Calculated properties

According to DFT-r2SCAN, tetragonal Co4NiAl5 (P4/mmm) has a cell volume per atom of 11.5 A^3/atom. At the PET-OMat-S (machine-learned potential) level, rhombohedral Y3Fe2Co6Ni (R-3m) shows a cell volume per atom of 14.6 A^3/atom.